DFT results

Zn2TiGeO6 [R3]; PBEsol; hole mass (harmonic mean over directions) 2.717 m_e; shear modulus (Hill average) 95.53 GPa; Young's modulus (Hill average) 248.3 GPa; highest zone-centre vibration of the computed cell 744.3 cm⁻¹; energy of mixing from ZnTiO3 and ZnGeO3 in the R3c structure -5.723 meV/atom; Poisson's ratio (Hill average) 0.299